Simulation summary

compound; space group; method; result
Sc3GaB4; Pmmm; DFT (r2SCAN); "Sc 3d orbital occupancy per atom 1.9; occupied Sc 3d band center relative to the Fermi level -2.33 eV; Ga 4s orbital occupancy per atom 1.1; occupied Ga 4s band center relative to the Fermi level -6.81 eV; Ga 4p orbital occupancy per atom 2.3; occupied Ga 4p band center relative to the Fermi level -2.66 eV"
Sc2GeTe; P63/mmc; DFT (r2SCAN); "Sc 3d orbital occupancy per atom 1.8; occupied Sc 3d band center relative to the Fermi level -2.07 eV; Ge 4s orbital occupancy per atom 1.5; occupied Ge 4s band center relative to the Fermi level -8.14 eV; Ge 4p orbital occupancy per atom 3.5; occupied Ge 4p band center relative to the Fermi level -1.69 eV"
brownmillerite-type Ca2FeGaO5; -; r2SCAN+U; "O 2p orbital occupancy per atom 5.2; centroid of the occupied O 2p PDOS (E_VBM = 0) -2.99 eV"
tetragonal YBiCu2O2S2; P4mm, No. 99; DFT (r2SCAN); "Cu 3d orbital occupancy per atom 9.8; centroid of the occupied Cu 3d PDOS (E_VBM = 0) -2.02 eV; O 2p orbital occupancy per atom 4.9; centroid of the occupied O 2p PDOS (E_VBM = 0) -4.31 eV; S 3p orbital occupancy per atom 5.0; centroid of the occupied S 3p PDOS (E_VBM = 0) -3.79 eV"
monoclinic indium tin antimonide InSnSb; Cm, No. 8; r2SCAN+rVV10; "In 5s orbital occupancy per atom 1.3; occupied In 5s band center relative to the Fermi level -5.00 eV; In 5p orbital occupancy per atom 1.8; Sn 5s orbital occupancy per atom 1.5; occupied Sn 5s band center relative to the Fermi level -6.86 eV; Sn 5p orbital occupancy per atom 2.4"
ZrPdGa2; Cmcm; DFT (r2SCAN); "Ga 4p orbital occupancy per atom 2.3; occupied Ga 4p band center relative to the Fermi level -3.62 eV"
Cs3SbCl7; P4/mbm; r2SCAN+rVV10; "Cs 5p orbital occupancy per atom 6.0; centroid of the occupied Cs 5p PDOS (E_VBM = 0) -7.32 eV; Sb 5s orbital occupancy per atom 1.7; centroid of the occupied Sb 5s PDOS (E_VBM = 0) -9.00 eV; Sb 5p orbital occupancy per atom 2.1; Cl 3p orbital occupancy per atom 5.5"
C7H13O8N; P1; r2SCAN+rVV10; "N 2p orbital occupancy per atom 3.7; centroid of the occupied N 2p PDOS (E_VBM = 0) -6.69 eV"
orthorhombic vanadium antimonate (VSbO4); Pnna, No. 52; DFT (r2SCAN); "O 2p orbital occupancy per atom 4.8; centroid of the occupied O 2p PDOS (E_VBM = 0) -3.53 eV"
triclinic CsScTe3O8; P-1, No. 2; DFT (r2SCAN); "Te 5p orbital occupancy per atom 1.9; centroid of the occupied Te 5p PDOS (E_VBM = 0) -3.96 eV; O 2p orbital occupancy per atom 5.0; centroid of the occupied O 2p PDOS (E_VBM = 0) -2.28 eV"
tetragonal intermetallic TiPdIn2; P4/mmm, No. 123; DFT (r2SCAN); "Ti 3d orbital occupancy per atom 2.9; occupied Ti 3d band center relative to the Fermi level -1.28 eV; Pd 4d orbital occupancy per atom 9.4; occupied Pd 4d band center relative to the Fermi level -3.28 eV; In 5s orbital occupancy per atom 1.0; occupied In 5s band center relative to the Fermi level -6.41 eV"
TiRhGe; Pnma; DFT (r2SCAN); "Ge 4p orbital occupancy per atom 3.1; occupied Ge 4p band center relative to the Fermi level -3.75 eV"